First-principles data

[r2SCAN+U+rVV10] RbAgMnBr₆ (rubidium silver manganese bromide) (P312): main component V_zz of the EFG tensor at Mn = -0.006 ×10²¹ V/m², Mn-site field-gradient asymmetry parameter = 0.00, abs(C_Q) for Mn = 0.050 MHz, maximum manganese nuclear quadrupole resonance (NQR) frequency = 0.015 MHz, main component V_zz of the EFG tensor at Br = 29.1 ×10²¹ V/m², Br-site field-gradient asymmetry parameter = 0.72
[r2SCAN meta-GGA] Ga₄As₃P(100) slab (P4̄3m), half a plane of As termination above 2 Ga, from the bulk band edges: E_vac − E_CBM = 3.99 eV